[r2SCAN+DMFT at 600 K with U = 10 eV, paramagnetic] LuCrO4 (I41/amd), u: 10.0, double counting: following, kelvin: 600: calculated paramagnetic-phase band gap from dynamical mean-field theory = 0.0 eV, largest unscreened (instantaneous) local moment along one axis within DMFT = 1.79 μB
[HSE12] SrSnS2 (Pmn21), (100) surface, 10.4 Å thick layer: surface ionization potential = 4.15 eV